At the r²SCAN+D3(BJ) level, Cu2ScInW4O16 in C2 shows a unit cell volume of 545.2 Å³ and a number of formula units Z of 2.
According to r²SCAN+D3(BJ), VS₂ in P6₃mc, #186 has a unit cell volume (6 atoms) of 102.2 Å³.
At the MACE-MPA-0+D3(BJ) (machine-learned potential) level, ZnPI in P21/m shows a unit cell volume (6 atoms) of 159.3 Å³.
At the MACE-MPA-0 (machine-learned potential) level, HgPb₂Sn in Cm, #8 (remark: doubtful) shows a unit cell volume of 234.7 Å³ and a number of formula units Z of 2.
At the r²SCAN level, LaErO3 in Pnma shows a unit cell volume of 298.2 Å³ and a number of atoms in the cell of 20.
According to r²SCAN+rVV10, RbSr2Br4Cl in I4/mcm has a unit cell volume (Z = 4) of 993.6 Å³.
At the PET-OMAD-S+D3(BJ) (machine-learned potential) level, CuPt-type InGaP₂ shows a unit cell volume (hexagonal axes, 12 atoms) of 265.2 Å³ and a volume per atom of 22.10 Å³.
At the r²SCAN+SOC level, CaLaIrCu in Amm2, #38 shows a unit cell volume (8 atoms) of 188.5 Å³.
According to DFT-LDA, MgAt₂ in P4₂/nmc, #137 has a unit cell volume (6 atoms) of 246.7 Å³.
At the r²SCAN level, Mg₂Te₃O₈ in C2/c, #15 shows a unit cell volume (Z = 4) of 755.6 Å³.
According to MACE-MPA-0 (machine-learned potential), PdTeSe in P3m1, #156 has a unit cell volume of 68.63 Å³ and a number of formula units Z of 1.
According to r²SCAN, K2B2ZrO6 in R-3m has a unit cell volume (hexagonal axes) of 424.4 Å³, a number of formula units Z of 3 and a volume per atom of 12.86 Å³.